Simulation summary

formula	symmetry	system	method	remark	result
Au6PdSn	P-6m2	-	r²SCAN	-	imaginary part of the interband dielectric function at 3 eV 9.3; imaginary part of the interband dielectric function at 5 eV 6.0
GaNV3(130) surface	Cmcm	top layer Ga, then 3 V	r²SCAN	-	μ_loc (topmost V atoms) 0.88 μB
AuCrO6Pt2	C2/m	-	r²SCAN+U	the magnetic order is undecided	net magnetization 0.3 Bohr magnetons per atom
MgMn2Rh3	P4/mmm	-	r²SCAN	-	mean atomic volume 14 Å³/atom
Si5Ti11	I422	-	r²SCAN	-	D_calc 4.45 g/cm³; E_compound − E_competing phases 29 meV per atom; crystal binding energy relative to isolated atoms 5.32 eV/atom; density of states at the Fermi energy 0.56 per eV per atom
RhSnY	Pnma	-	r²SCAN	-	plasma energy ħω_p 3.78 eV; square root of the mean-square Fermi velocity 4.74 ×10⁵ m/s; resistivity–mean free path product (ρλ) 17.5 ×10⁻¹⁶ Ω m²; lowest plasma frequency ωp 2.73 eV; maximum Drude plasma frequency 4.30 eV; ρλ along the most favorable axis 13.6 ×10⁻¹⁶ Ω m²
CaPtZn2	Cmcm	-	r²SCAN	-	mean atomic volume 19 Å³/atom
ZrNbGe2Sb2	P4mm	-	r²SCAN	-	Zr 4d contribution to N(EF) in states per eV per Zr atom 0.52; Nb 4d contribution to N(EF) in states per eV per Nb atom 0.57; Ge 4s contribution to N(EF) in states per eV per Ge atom 0.012; Ge 4p contribution to N(EF) in states per eV per Ge atom 0.10; Sb 5s contribution to N(EF) in states per eV per Sb atom 0.010; Sb 5p contribution to N(EF) in states per eV per Sb atom 0.13
LiMn2IO6	R3	-	WC	-	largest atomic spin magnetic moment 4.225 μB
lanthanum oxycarbonate	C2/c	-	r²SCAN	-	formation energy -3.0 eV/atom
Ge4Mo3Y2	Pnma	-	r²SCAN	-	modulus of rigidity 92.5 GPa; Young modulus 229 GPa; Poisson coefficient 0.24; D_calc 7.87 g/cm³; B 148 GPa; universal anisotropic index 0.05
GePr5Si2	I4/mcm	-	r²SCAN	-	μ_net without 4f moments 0.97 μB per formula unit; μ₀M (excl. 4f moments) 0.051 T; degree of spin polarisation at the Fermi energy in per cent (4f moments omitted) 41
BiLiOSr2	P4/mmm	-	SevenNet-0+D3(BJ) (machine-learned potential)	-	formation energy -1.6 eV/atom
Br2H3K5	C2/m	-	r²SCAN+rVV10 shifted to the HSE06 gap	-	zero-frequency electronic refractive index 1.60; ε_inf 2.55; RI at 589 nm 1.63; Δn (long-wavelength limit) 0.002; birefringence at 589 nm 0.002; Abbe number 26
CaO4TlV	P21/m	-	r²SCAN+rVV10	-	energy above the ground-state hull 55 meV per atom; crystal binding energy relative to isolated atoms 5.51 eV/atom; D_calc 5.03 g/cm³; energy of formation including the spin-orbit interaction -2.502 eV/atom
ordered Mg0.2Zn0.8Se	I-4	temperature: 600, bands: hse06, carriers: electrons, doping: 19	r²SCAN's bands fitted to HSE06's (with spin-orbit coupling)	-	HSE06 band gap of the underlying bands, including spin–orbit coupling 2.44 eV
Ga3GeMn4Ni8	R-3m	-	r²SCAN	-	zz component of the Ge electric-field-gradient tensor in its principal axis system 0.18 ×10²¹ V/m²; Ge-site field-gradient asymmetry parameter 0.00; abs(CQ) for Ge 0.842 MHz; Ge NQR frequency ν_NQR (highest line) 0.140 MHz
Ga7Ni16Sc6	Fm-3m	-	r²SCAN	-	plasma energy ħω_p 3.00 eV; square root of the mean-square Fermi velocity 2.47 ×10⁵ m/s; resistivity–mean free path product (ρλ) 15.1 ×10⁻¹⁶ Ω m²
GaGeRh2Y	P4/nmm	-	PBEsol+DMFT	-	largest long-lived d-shell local moment in the paramagnetic state 0.018 μB; largest unscreened (instantaneous) d-shell local moment 1.192 μB; mass enhancement m*/m 1.044
HNaO4SiZn	P212121	electrons as charge carriers	r²SCAN + spin-orbit coupling	-	maximum power factor divided by relaxation time at 600 K 7.7 ×10¹⁰ W/(m K² s); maximum power factor divided by relaxation time at 900 K 14 ×10¹⁰ W/(m K² s)
Si2Se	Cmcm	-	GW (G0W0@HSE06)	-	calculated band-gap energy 1.0 eV
Ga2HfIr	Cmcm	-	r²SCAN	-	calculated band-gap energy 0.0 eV
CaCuIn4	Cmcm	-	r²SCAN	-	modulus of rigidity 26.3 GPa; Young modulus 68.0 GPa; Poisson coefficient 0.29; D_calc 6.74 g/cm³; B 55.1 GPa; universal anisotropic index 0.34
SrCuGa3	I4mm	-	r²SCAN	-	per-atom electron population of the occupied Cu(3d) states 9.7; normalized first moment of the occupied Cu 3d projected density of states about EF -3.29 eV; per-atom electron population of the occupied Ga(4s) states 1.2; normalized first moment of the occupied Ga 4s projected density of states about EF -6.11 eV; per-atom electron population of the occupied Ga(4p) states 2.4; normalized first moment of the occupied Ga 4p projected density of states about EF -2.91 eV